Calculated properties

vdW-DF-cx gives KLiNb2O6 (R3) a unit cell volume (hexagonal axes) of 369.7 Å³ and a number of atoms in the cell of 30.

HSE gives TiTaCr (Imma) a cell volume V of 182.0 Å³ and a number of atoms in the cell of 12.

GGA-PBEsol gives Sc2Ca10N7 (P-3m1, #164) a volume of the unit cell (19 atoms) of 378.7 Å³ and a volume per atom of 19.93 Å³.

PET-MAD-S 1.6 (machine-learned potential) predicts that In2GaB3Al2P8 (Pm) has a cell volume V (16 atoms) of 287.3 Å³.

r²SCAN gives YFeAl4 (Pmma) a unit cell volume (12 atoms) of 205.3 Å³.

r²SCAN+D3(BJ)-ATM predicts that Ti2Ta4Nb (P-1) has a unit cell volume (Z = 1) of 123.3 Å³ and a volume per atom of 17.62 Å³.

AM05 predicts that cubic Laves phase Cu2Mg has a unit cell volume of 336.0 Å³ and a number of formula units Z of 8.

r²SCAN gives InAlP2 (P-4m2) a unit cell volume (4 atoms) of 91.84 Å³.

r²SCAN+rVV10 predicts that BiCu3SnS4 (P1) has a conventional cell volume of 1495 Å³ and a number of atoms in the cell of 72.

GGA-PBE predicts that Ti2ZnMgO6 (R3, #146) has a unit cell volume (hexagonal axes, 30 atoms) of 317.9 Å³.

r²SCAN gives OsTh2S (Cmcm, #63) a volume of the conventional unit cell of 379.0 Å³ and a number of formula units Z of 4.

SevenNet-0 (machine-learned potential) predicts that LuSiGeTaO8 (I-4m2, #119) has a unit cell volume of 275.9 Å³ and a number of atoms in the cell of 24.

optB86b-vdW predicts that PdK2Br4 (P4/mmm, #123) has a cell volume of 229.4 Å³, a number of atoms in the cell of 7 and a volume per atom of 32.77 Å³.

PET-OMat-S+D3(BJ) (machine-learned potential) gives ZnMgGeS4 (I-4, #82) a volume of the unit cell (Z = 2) of 295.5 Å³.

PET-OMAD-S (machine-learned potential) gives Ga2CuAgSe4 (I-4, #82) a unit cell volume (Z = 2) of 365.9 Å³ and a volume per atom of 22.87 Å³.

PET-OMAD-S+D3(BJ) (machine-learned potential) predicts that Ga2MgS2Te2 (C2, #5) has a cell volume (14 atoms) of 351.9 Å³.

PET-MAD-S 1.6+D3(BJ) (machine-learned potential) predicts that ZnCdTe2 (P-4m2, #115) has a unit-cell volume of 124.4 Å³, a number of formula units Z of 1 and a volume per atom of 31.10 Å³.

r²SCAN gives PtRuTa2 (Cmmm, #65) a unit cell volume (Z = 4) of 256.6 Å³.

PET-OMat-S (machine-learned potential) gives Al3NiCuRu (P3m1, #156) a volume of the unit cell (Z = 1) of 77.73 Å³.

GGA-PBE gives CaZn2Si2 (I4/mmm) a unit cell volume (Z = 2) of 183.1 Å³.

GGA-PBEsol gives In2La4CaSrN2 (I4/mmm, #139) a volume of the conventional unit cell of 517.0 Å³ and a number of atoms in the cell of 20.

r²SCAN predicts that Gd2Si (I4/mcm, #140) has a unit cell volume of 311.2 Å³, a number of formula units Z of 4 and a volume per atom of 25.93 Å³.

GGA-PBE gives TaSi3Ge4 (P-43m, #215) a volume of the unit cell of 186.2 Å³, a number of atoms in the cell of 8 and a volume per atom of 23.27 Å³.

LDA gives Pb3Sb8 (R-3m, #166) a volume of the conventional unit cell (hexagonal axes) of 985.7 Å³, a number of formula units Z of 3 and a volume per atom of 29.87 Å³.